Simulation summary

At the r2SCAN+U+rVV10 shifted to the HSE06 gap level, CuFeI2Cl2 (space group P1) shows a calculated absorption onset energy minus bandgap of 0.13 eV, a photon energy at which the direct absorption coefficient reaches 10 μm⁻¹ of 2.07 eV, a direct contribution to the absorption coefficient at 589 nm of 12 per μm and an ideal solar cell efficiency for a 0.5 μm thick absorber with direct absorption only of 22.0 %.
According to r2SCAN, intermetallic LaCu2Ga (space group R-3m) has a lightness (L*) of 78, an a* of 4, a colour coordinate b* of 8 and a C*ab of 8.
At the r2SCAN+U level, LiVO2 (space group C2/m) (temperature: 300) (remark: without scattering by spins) shows a largest principal value of the r2SCAN+U BTE lattice thermal conductivity tensor at 300 K of 11.78 W m-1 K-1, a κl,avg (300 K, isotopically pure, BTE, r²SCAN+U) of 9.74 W m-1 K-1, a κph,a (300 K, r2SCAN+U BTE) of 11.71 W m-1 K-1, a r2SCAN+U phonon thermal conductivity in the b direction at 300 K from the Boltzmann transport equation of 11.78 W m-1 K-1 and a κph ∥ c (300 K, BTE, r2SCAN with Hubbard U) of 6.24 W m-1 K-1.
At the r2SCAN level, Na2UO4 (space group Pccn) shows a first-neighbor distance r(U–O) of 1.92 Å and a first-neighbor distance r(Na–O) of 2.30 Å.
At the r2SCAN level, Ba2Pd6AlSn (space group C2/m) shows a calculated fundamental gap including spin–orbit effects of 0.00 eV.
According to r2SCAN, K2NiF4-type Ba2RuO4 (space group I4/mmm) has a bulk modulus B of 120 GPa.
According to r2SCAN, the Ga_Si–F_C complex in 4H-SiC has a (0/2+) CTL above the VBM of 1.19 eV.
According to r2SCAN, intermetallic Ba2InGa3 (space group Fmmm) has a 4s-projected electron count per Ga site in the occupied bands of 1.2, a DOS-weighted average of E − EF over occupied Ga 4s states of -6.20 eV, a 4p-projected electron count per Ga site in the occupied bands of 2.6 and a DOS-weighted average of E − EF over occupied Ga 4p states of -1.99 eV.
At the r2SCAN level, Zn5HgS6 (space group P1) shows a heat of formation of -0.67 eV/atom.
According to r2SCAN+rVV10, intermetallic CoAuCu (space group P3m1) (+3% biaxial (11-20) strain at constant perpendicular cell length) has a calculated energy band gap of 0.00 eV.
At the r2SCAN and HSE06 level, barium chromium sulfide (BaCr2S4) (space group Pmmn) shows an ωLO,max of 374 cm^-1.
At the r2SCAN level, BaTaNbS6 (space group P3) shows an ordinary refractive index of 3.089 and a refractive index for light polarized along the c axis of 2.447.
According to HSE06+D3(BJ), Bi2Sb2S2TeSe3 (space group Cm) (remark: doubtful: it includes the strain energy of another functional's geometry) has an enthalpy of mixing ΔH_mix from the Cm end members BiSbSTe2 and BiSbSSe2 of -4.577 meV per atom.
According to r2SCAN, sodium lead oxide (Na2PbO3) (space group C2/m) has a distance to the convex hull of 0.0 meV per atom, an atomisation energy per atom of 3.74 eV/atom, a density ρ of 6.41 g/cm3 and a ΔHf (incl. SOC) of -1.454 eV/atom. As measured, Na2PbO3 (phase not stated) has a formation enthalpy of -205 kcal/mol (298 K).
At the r2SCAN level, intermetallic Mg5ZnGa4 (space group P4/mmm) shows an imaginary dielectric function ε2 (interband only) at 3 eV of 13 and an imaginary dielectric function ε2 (interband only) at 5 eV of 1.7.
At the the study of a defect (r2SCAN, against HSE06's band edges, with one trapped carrier's self-interaction removed) level, Zn on Ga's site in GaAl3P4 (space group P-43m) shows a defect formation energy (DFE) with EF at the center of the band gap, under defect-favoring growth conditions of 0.22 eV.
At the r2SCAN+rVV10 with HSE06 band edges level, Se_S in WMoSe2S2 (space group P-6m2) (growth conditions giving the lowest defect formation energy) shows a defect formation energy of the 0 charge state for EF at the valence band edge of -0.06 eV.
At the BLYP+D3(BJ) level, Sr3CaSiGeO8 (space group C2) shows a heat of formation of -3.09 eV/atom.
At the r2SCAN level, magnesium nickel silicide (Mg6Ni16Si7) (space group Fm-3m) shows a √⟨u²⟩ per Cartesian component for Mg at 298 K of 0.082 Å, a √⟨u²⟩ per Cartesian component for Ni at 298 K of 0.069 Å and a √⟨u²⟩ per Cartesian component for Si at 298 K of 0.068 Å.
According to r2SCAN+U+rVV10 shifted to the HSE06 gap, thallium cobalt chloride (Tl2CoCl4) (space group P21/m) has a n(0) of 1.95, an optical permittivity ε_opt of 3.80, a refractive index at a wavelength of 589 nm of 2.00, an optical birefringence (λ → ∞) of 0.055, a birefringence at a wavelength of 589 nm of 0.061 and a V-number of 25.
According to r2SCAN, intermetallic SrAgIn11 (space group C2/m) has a DOS at EF of 0.37 per eV per atom.
At the r2SCAN+SOC level, magnesium chromium niobium oxide (Mg2CrNb2O8) (space group C2/c) shows a Cr orbital moment for magnetization along the b axis of -0.030 μB.
At the r2SCAN+rVV10 shifted to the HSE06 gap level, MgPSeS2 (space group C2/m) shows a photon energy at which the direct absorption coefficient reaches 1 μm⁻¹ of 3.87 eV, a calculated absorption onset energy minus bandgap of 0.42 eV, a photon energy at which the direct absorption coefficient reaches 10 μm⁻¹ of 4.33 eV, a direct contribution to the absorption coefficient at 589 nm of 0.00 per μm and an ideal solar cell efficiency for a 0.5 μm thick absorber with direct absorption only of 0.3 %.
According to r2SCAN, lutetium molybdenum silicide (Lu2Mo3Si4) (space group Pnma) has a mean Bader effective charge QB of Lu of 1.53 e, a mean Bader effective charge QB of Mo of 0.16 e and a mean Bader effective charge QB of Si of -0.89 e.
At the r2SCAN level, MgSc2SiN4 (space group I-42m) shows an average volume per atom of 12.6 Å^3/atom.
At the r2SCAN level, La6TeO12 (space group R-3) shows an ω_max of 658 cm^-1, a phonon band center of 292 cm^-1, a Debye temperature θD from the average phonon frequency of 561 K, a width of the largest phonon bandgap of 26 cm^-1, a vibrational zero-point energy of 54.4 meV per atom and an isochoric specific heat capacity (298 K) of 0.340 J/(g K).
At the HSE06 level, scandium ruthenium carbide (ScRuC2) (space group P4/nmm) (at the lattice parameters of ScFeC2) shows a calculated energy band gap of 0.00 eV.
According to HSE06+D3(BJ), BiIn2ScTe6 (space group Cm) (remark: doubtful) has a directionally averaged hole effective mass (harmonic mean) of 0.327 mₑ.
At the r2SCAN level, Cs2MoC2O4S5 (space group Pna21) shows a hole effective mass along c of 6.4 mₑ, a mh* along b of 26 mₑ and a mh* (∥ a) of 46 mₑ.
According to r2SCAN, calcium zinc molybdenum oxide (Ca2ZnMoO6) (space group P21/c) has a bulk modulus B of 155 GPa.
At the r2SCAN+U level, actinium nickel gallium oxide (Ac4NiGa3O12) (space group I4/mmm) shows a 3d-projected electron count per Ni site in the occupied bands of 8.0, a centre of gravity of the occupied Ni 3d states with respect to the top of the valence band of -3.59 eV, a 4s-projected electron count per Ga site in the occupied bands of 0.4, a centre of gravity of the occupied Ga 4s states with respect to the top of the valence band of -6.62 eV, a 4p-projected electron count per Ga site in the occupied bands of 0.7 and a centre of gravity of the occupied Ga 4p states with respect to the top of the valence band of -4.45 eV.
At the r2SCAN+SOC level, holes in Mg7Si8O22(O2) (space group C2/m) (remark: The holes are so heavy that they may hop rather than move in bands, which the calculation assumes) shows a Seebeck coefficient at 300 K and a carrier concentration of 1e+18 cm⁻³ of 723 μV/K, a Seebeck coefficient at 300 K and a carrier concentration of 1e+19 cm⁻³ of 525 μV/K, a Seebeck coefficient at 300 K and a carrier concentration of 1e+20 cm⁻³ of 324 μV/K and a Seebeck coefficient at 300 K and a carrier concentration of 1e+21 cm⁻³ of 106 μV/K.